Calculated properties

Cd$_{7}$Te$_{8}$Zn (F-43m, no. 216), Ag replacing Zn (Ag$_{Zn}$) by the study of a defect (r2SCAN+rVV10, along one configuration coordinate) => full width at half maximum of the defect emission at 300 K 0.13 eV
CuCdAlS3 (Cm), V on Al's site by the study of a defect (r2SCAN, along one configuration coordinate) => full width at half maximum of the defect emission at 300 K 0.35 eV, Huang-Rhys factor of the defect 11.0
NiAs-type MgTe (P6$_{3}$/mmc, no. 194), As replacing Te (As$_{Te}$) by the study of a defect (r2SCAN+rVV10, along one configuration coordinate) => full width at half maximum of the defect emission at 300 K 0.36 eV, Huang-Rhys factor of the defect 17.1
Li$_{4}$Nb$_{3}$O$_{12}$Ta (R3, no. 146), Ti replacing Nb (Ti$_{Nb}$) by the study of a defect (r2SCAN, along one configuration coordinate) => full width at half maximum of the defect emission at 300 K 0.72 eV, Huang-Rhys factor of the defect 21.5